{"formula": "Cu2Nb8O21 (copper niobium oxide)", "sg": "C2/m", "case": "free holes", "xc": "HSE06 with spin–orbit coupling", "remark": "The holes are so heavy that they may hop rather than move in bands, which the calculation assumes", "thermopower S with 1e+18 carriers/cm³ at 900 K [uV/K]": 812, "thermopower S with 1e+19 carriers/cm³ at 900 K [uV/K]": 613, "thermopower S with 1e+20 carriers/cm³ at 900 K [uV/K]": 414, "thermopower S with 1e+21 carriers/cm³ at 900 K [uV/K]": 210}
{"formula": "AuAlSe2 (gold aluminum selenide)", "sg": "Ibam", "case": "Mg_Al defect", "xc": "HSE06", "(-/0) charge transition level above the VBM [eV]": 0.07, "(-/0) charge transition level below the CBM [eV]": 1.97}
{"formula": "La2YFeSn intermetallic", "sg": "P4/mmm", "xc": "r2SCAN", "remark": "metallic, and in good metals electrons carry most of the heat", "ratio of bulk modulus to shear modulus": 1.53, "longitudinal wave velocity [km s⁻¹]": 4.05, "sound velocity v_T (shear mode) [km s⁻¹]": 2.39, "average elastic wave velocity v_m [km s⁻¹]": 2.65, "T_Debye [K]": 261, "κ_L,min [W/(m K)]": 0.54}
{"formula": "ordered In0.5Ga0.5F3", "sg": "R-3", "case": "n-type carriers", "xc": "HSE06 with spin–orbit coupling", "thermopower S with 1e+18 carriers/cm³ at 300 K [uV/K]": -406, "thermopower S with 1e+19 carriers/cm³ at 300 K [uV/K]": -215, "thermopower S with 1e+20 carriers/cm³ at 300 K [uV/K]": -69}